Simulation summary

crystal & symmetry & case & observed & theory & remark & result \\
\hline
film of YSi on GaSb(110) & - & - & - & r²SCAN with HSE06 band edges & this method failed a lab check: a barrier's change between two contacts on one III–V crystal; this method failed a lab check: a barrier's change between two nitrides or other such compounds on Si or Ge & n-type Schottky barrier height 0.257 eV; p-type Schottky barrier height 0.280 eV \\
LaMg2Zn & F-43m, no. 216 & - & - & r2SCAN & - & volume per atom 23.9 Å^3/atom \\
MgZnO2 & P3m1 & -1.5% uniaxial strain along [11-20] & - & LDA+U & - & effective mass of electrons 0.28 m_0 \\
AuSbO4 & P2/m, no. 10 & - & - & the RPA on parting layers (on PBEsol's orbitals, with r²SCAN+rVV10's spacing and relaxation) & - & RPA exfoliation energy 27.6 meV Å⁻² \\
amorphous Al0.6Y0.4O1.5 & - & - & - & r²SCAN+rVV10 & a learned potential made the glass & mass density (ρ) 4.041 g/cc; elastic modulus 121.314 GPa; avg. CN of cations 5.254; average bond distance 2.054 Å; formation energy E_f -3.489 eV per atom \\
Ca8Si11 & Imm2, no. 44 & - & - & r2SCAN & - & lightness in the CIE L*a*b* color space 67; a* (CIELAB colour) 2; b* value -5; chroma C* 5 \\
β-(AlxGa1−x)2O3 (x = 0.25)/β-(AlxGa1−x)2O3 (x = 0.625) heterojunction, strained to β-Al1.25Ga0.75O3 (010) & - & - & - & a dielectric-dependent hybrid+SOC & - & conduction band offset of β-Al1.25Ga0.75O3 with respect to β-Al0.5Ga1.5O3 0.875 eV; theoretical band gap of β-Al0.5Ga1.5O3 5.708 eV; theoretical band gap of β-Al1.25Ga0.75O3 6.737 eV \\
In2HfI2Br4 & C2/m, no. 12 & - & - & HSE06 & - & theoretical energy band gap 2.93 eV \\
Rb2CuPdF6 & I4/mmm, no. 139 & - & - & r2SCAN & - & hole eff. mass (ab plane) 3.0 m_0; effective hole mass along the crystallographic c axis 0.74 m_0 \\
Rh2PdSi2 & P4/mbm & - & - & r2SCAN & - & absorptive part of the interband relative permittivity at 0.5 eV 60; absorptive part of the interband relative permittivity at 0.75 eV 34; absorptive part of the interband relative permittivity at 1 eV 27; absorptive part of the interband relative permittivity at 1.25 eV 25; absorptive part of the interband relative permittivity at 1.5 eV 22; absorptive part of the interband relative permittivity at 2 eV 8.9 \\
Mg2Zn3Al & R-3m & +0.8% biaxial strain in the (0001) plane & - & r2SCAN & - & unit-cell edge length a 5.250 Å; lattice parameter c 12.69 Å; calculated density 4.469 g/cc; average nearest-neighbor distance 2.748 Å; shortest Zn–neighbor distance in the first coordination shell 2.602 Å; longest Zn–X distance (X = first-shell neighbor) 2.625 Å \\
Mg3Zn2STe4 & Cm, no. 8 & - & - & evGW0@r²SCAN & - & theoretical energy band gap 3.25 eV \\
BaSrCmNbO6 & P-1, no. 2 & - & - & r2SCAN & - & ΔHf -3.26 eV per atom \\
SrTi2HfO6 & P4/mmm, no. 123 & P = 4 GPa & - & r2SCAN & - & volume per atom 11.3 Å^3/atom \\
melilite-type Ba2MgGe2O7 & - & - & - & r2SCAN & - & barium 5p occupation number per atom 5.9; barium 5p band centre (filled states only, valence band top at zero) -9.78 eV; germanium 4s occupation number per atom 0.5; germanium 4s band centre (filled states only, valence band top at zero) -6.09 eV; germanium 4p occupation number per atom 1.0; germanium 4p band centre (filled states only, valence band top at zero) -3.09 eV \\
MnWF6 & R-3, no. 148 & - & - & r²SCAN+U & elastically unstable & stiffness matrix element C11 1.5 GPa; stiffness matrix element C12 22.1 GPa; stiffness matrix element C13 17.4 GPa; stiffness matrix element C33 62.4 GPa; stiffness matrix element C44 18.2 GPa; stiffness matrix element C14 -3.5 GPa \\
NaZr2BiTe2 & R-3m, no. 166 & - & - & HSE06 & - & D(E) averaged from about 0.2 eV below to about 0.2 eV above EF 0.311 states/eV per atom \\
LaScMoO6 & P312, no. 149 & - & - & r2SCAN & - & me* in the ab plane 5.3 m_0; conduction-band effective mass along c 2.0 m_0 \\
Sn3GeSe4 & Pm & - & - & r²SCAN+SOC & - & valence-band spin-splitting energy 2 meV; conduction band spin-splitting energy 38 meV \\
HfTaF6 & Fm-3m, no. 225 & - & - & PBEsol & doubtful: a missing or small moment may come from starting with too little spin, or none & volume per atom 17.3 Å^3/atom \\
monoclinic HfSe3(001)/cubic LaAlO3(110) interface & - & - & - & r²SCAN+rVV10 with HSE06 band edges & - & valence band offset of HfSe3 with respect to LaAlO3 1.34 eV; conduction band offset of HfSe3 with respect to LaAlO3 -2.70 eV \\
Sc7Ni2S2 & Imm2, no. 44 & - & - & r2SCAN & - & ρλ figure of merit along the worst transport axis 139 ×10⁻¹⁶ Ω m²; current spin polarization 15 % \\
2H delafossite AgAlO2 & - & electron carriers & - & HSE06+SOC & - & max. power factor/τ (T = 300 K) 4.2 ×10¹⁰ W/(m K² s); max. power factor/τ (T = 600 K) 12 ×10¹⁰ W/(m K² s); max. power factor/τ (T = 900 K) 20 ×10¹⁰ W/(m K² s) \\
KLaTe2 & R-3m, no. 166 & - & - & SCAN & - & total magnetic moment per atom 0.00 μB per atom \\
ZnP2O6 & Cc, no. 9 & - & - & r2SCAN & - & stiffness matrix element C46 -6.1 GPa \\
AuIn4AlTe8 & P-42m & - & - & r2SCAN & - & theoretical energy band gap 0.65 eV \\
C7H12ClO6P & P-1, no. 2 & - & - & r²SCAN+rVV10 & - & oxygen 2p occupation number per atom 4.5; oxygen 2p band centre (filled states only, valence band top at zero) -3.49 eV; chlorine 3p occupation number per atom 5.1; chlorine 3p band centre (filled states only, valence band top at zero) -2.42 eV \\
InVO4-III & - & - & - & Boltzmann equation in r²SCAN & - & relative coherence contribution to the lattice thermal conductivity at room temperature (BTE, r2SCAN) 1.79 %; lattice thermal conductivity anisotropy ratio κ_max/κ_min at room temperature (BTE, r2SCAN) 1.61; r2SCAN BTE phonon thermal conductivity κph in the direction of poorest heat conduction at room temperature 9.27 W/m-K; r2SCAN BTE mode-averaged phonon linewidth normalized by frequency at room temperature 1.53 %; average lattice thermal conductivity at room temperature (r2SCAN) 11.9 W/m-K \\
BiWO2 & R-3m, no. 166 & - & - & r²SCAN+U & - & Fermi-level DOS projected onto Bi 6s orbitals (per eV per Bi atom) 0.026; Fermi-level DOS projected onto Bi 6p orbitals (per eV per Bi atom) 0.38; Fermi-level DOS projected onto W 5d orbitals (per eV per W atom) 0.033; Fermi-level DOS projected onto O 2p orbitals (per eV per O atom) 0.015 \\
Na3Ni2ScO6 & C2/m & - & - & r²SCAN+U shifted to the HSE06 gap & - & theoretical absorption onset relative to the band gap 0.11 eV; direct absorption onset at α = 10 μm⁻¹ 2.97 eV; direct contribution to the absorption coefficient at 589 nm 0.00 per μm; ideal PCE at 0.5 μm absorber thickness (direct transitions only) 13.6 % \\
Ba5Te3SSe & Cm & +1.8% shear strain between [001] and [010] & - & HSE06 & - & theoretical energy band gap 2.34 eV \\
CaIrO3-type Fe2O3 & - & - & Fe2O3 (maghemite (γ)): saturation magnetisation = 0.528 T & r²SCAN+U & - & saturation magnetisation μ_0M_s 0.00 T; FM stabilisation energy against the most favourable competing order -174 meV per magnetic atom \\